Formula & Symmetry & System & Method & Direction-averaged surface stress (tensile positive) [N/m] \\
\hline
(10-17)-oriented rhombohedral InSb2Te4 surface & R-3m & Te-terminated, with SbTe beneath & r2SCAN+rVV10 & 0.1 \\
HgGeSe & P21/m & (101) surface, ending in Hg over Ge and Se & r2SCAN+rVV10 & 0.5 \\
(011)-oriented orthorhombic Mg2BaSe3 surface & Immm & terminated by a half layer of Ba, with Se beneath & r2SCAN+rVV10 & 0.5 \\
(10-11)-oriented rhombohedral Ir2RhY4 surface & R-3m & Y-terminated, with Ir, Y and Rh beneath & r2SCAN & 0.7 \\
(112)-oriented monoclinic W5V2 surface & C2/m & W5V2-terminated, with W5V2 beneath & r2SCAN & 4.6 \\
(11-1)-oriented monoclinic Cs2GeSe4 surface & C2/m & Cs-terminated, with Se beneath & r2SCAN+rVV10 & 0.1 \\
(10-1)-oriented Ruddlesden–Popper Co3La4O10 surface & P2_1/c & terminated by a half layer of Co, with O beneath & r2SCAN & 0.8 \\
(010)-oriented orthorhombic lanthanum disulfide surface & - & S-terminated, with La beneath & r2SCAN & 2.2 \\